Computed values

When Cs₃AgO (cesium silver oxide) (P6₃/mmc) is calculated with GGA-PBEsol, the electron effective mass is 0.60 m₀.
We ran r²SCAN on gallium orthotantalate (GaTaO₄) (I4₁md) and found that its electron effective mass is 0.94 m₀.
We ran mTASK on Mg2CdZn3O6 (P3m1) and found that its electron effective mass is 0.33 m₀.
When BeHg₃S₄ (beryllium mercury sulfide) (I4̄2m) is calculated with DFT-LDA, the electron effective mass is 0.06 m₀.
We ran GGA-PBEsol on Ba2HfOS3 (Immm) and found that its electron effective mass is 0.56 m₀.
When Cs₂TiSeS₂ (Cmcm) is calculated with r2SCAN+rVV10, the electron effective mass is 1.10 m₀.
When Li₃WF₇ (lithium tungsten fluoride) (R3m) is calculated with r2SCAN+U, the electron effective mass is 2.50 m₀.
We ran r²SCAN on SrCdGa₄O₈ (strontium cadmium gallium oxide) (Imm2) and found that its electron effective mass is 0.31 m₀.